ordered InAs0.25P0.75 in P-43m by r2SCAN+rVV10 -> bulk modulus B 68 GPa
MgFeGaO4 in Imma by r2SCAN+U -> bulk modulus B 179 GPa